Computed values

At the r²SCAN level, NbTiSi (space group I4/mmm) shows a unit cell volume (12 atoms) of 189.0 Å³. At the r²SCAN level, PtCu12Au3 (space group P4/mmm) shows a unit cell volume of 206.1 Å³ and a number of formula units Z of 1. At the r²SCAN level, Ca2OsH6 (space group Fm-3m) shows a unit cell volume of 375.1 Å³, a number of atoms in the cell of 36 and a volume per atom of 10.42 Å³. At the LAK level, YScN₂ (space group P4/mmm) shows a unit cell volume (Z = 1) of 53.91 Å³ and a volume per atom of 13.48 Å³. At the r2SCAN+rVV10 level, indium selenobromide (InSeBr) (space group Pmn2₁) shows a unit cell volume of 187.7 Å³ and a number of formula units Z of 2. At the PET-MAD-S 1.6 (machine-learned potential) level, In₂AlBN₄ (space group Cm) shows a unit cell volume of 183.9 Å³, a number of atoms in the cell of 16 and a volume per atom of 11.49 Å³. According to r²SCAN, caesium arsenate (Cs₃AsO₄) (space group I4̄2m) has a unit cell volume (Z = 2) of 390.6 Å³ and a volume per atom of 24.41 Å³. At the r²SCAN level, HfNbSn (space group Cmce) shows a unit cell volume of 500.4 Å³ and a number of formula units Z of 8. According to r²SCAN, hcp Hf (space group P63/mmc) has a unit cell volume of 44.71 Å³ and a number of atoms in the cell of 2. According to MACE-MPA-0 (machine-learned potential), FeNi₂Ga (space group P4/mmm) has a unit cell volume (4 atoms) of 48.47 Å³. At the r²SCAN level, calcium thiosilicate (Ca₂SiS₄) (space group P2₁/m) shows a unit cell volume (Z = 2) of 312.5 Å³ and a volume per atom of 22.32 Å³. At the r²SCAN level, ordered Sr₀.₅Ca₀.₅CoIn₄ (space group Pmm2) shows a unit cell volume (12 atoms) of 273.3 Å³ and a volume per atom of 22.78 Å³. At the PBEsol level, LuO2 (space group Immm) shows a unit cell volume (Z = 4) of 150.5 Å³ and a volume per atom of 12.54 Å³. According to LDA, ordered In₀.₆Ga₀.₂Al₀.₂N (space group R3m) has a unit cell volume (hexagonal axes, 30 atoms) of 402.3 Å³. According to r²SCAN, Pd₂V₃TeS₆ (space group P6̄2m) has a unit cell volume (Z = 1) of 200.3 Å³. According to PBE0, anatase TiO2 (space group I41/amd) has a unit cell volume of 135.5 Å³, a number of formula units Z of 4 and a volume per atom of 11.29 Å³. At the PBEsol level, BaCa₃Pd₆Cu₂ (space group R3m) shows a unit cell volume (hexagonal axes) of 662.6 Å³ and a number of formula units Z of 3. According to r²SCAN, CaNi4In6 (space group I-42m) has a unit cell volume (Z = 2) of 422.8 Å³ and a volume per atom of 19.22 Å³. At the PBEsol level, Nb₂WPt (space group Immm) shows a unit cell volume of 131.8 Å³, a number of formula units Z of 2 and a volume per atom of 16.48 Å³. According to r2SCAN-L, rock-salt vanadium(III) nitride (space group Fm3̄m) has a unit cell volume of 69.72 Å³ and a number of atoms in the cell of 8. According to r2SCAN+rVV10, C₄H₈Cl₄O₂Te (space group Cmcm) has a unit cell volume of 990.3 Å³ and a number of formula units Z of 4. At the PBEsol level, Al₃NiS₆ (space group R3̄) shows a unit cell volume (hexagonal axes, Z = 3) of 502.4 Å³. At the PBEsol level, SrCaF₄ (space group Cmmm) shows a unit cell volume of 208.5 Å³ and a number of formula units Z of 2. According to r2SCAN+rVV10, Rb₂LiAlF₆ (space group P6₃mc) has a unit cell volume (Z = 2) of 264.6 Å³. According to LDA, In4Sb3As (space group P-43m) has a unit cell volume of 257.3 Å³ and a number of formula units Z of 1. At the r²SCAN level, yttrium(III) fluoride (YF₃) (space group Pm3̄m) shows a unit cell volume (Z = 1) of 82.48 Å³ and a volume per atom of 20.62 Å³. According to r2SCAN+rVV10, Na₃Ba₂AgTe₄ (space group P3̄m1) has a unit cell volume of 691.6 Å³ and a number of formula units Z of 2. At the r²SCAN level, LiScAuIn (space group F4̄3m) shows a unit cell volume of 288.0 Å³ and a number of formula units Z of 4. At the HISS level, YRu₂Cd₃ (space group P6/mmm) shows a unit cell volume (Z = 1) of 118.6 Å³ and a volume per atom of 19.77 Å³. At the r2SCAN+rVV10 level, RbPbAu3Si2Te6 (space group P312) shows a unit cell volume (Z = 1) of 425.1 Å³. According to PET-MAD-S 1.6 (machine-learned potential), rubidium cyanamide (Rb₂CN₂) (space group C2/m) has a unit cell volume of 205.6 Å³, a number of atoms in the cell of 10 and a volume per atom of 20.56 Å³. At the r²SCAN level, Magnéli phase V₇O₁₃ shows a unit cell volume (40 atoms) of 396.8 Å³.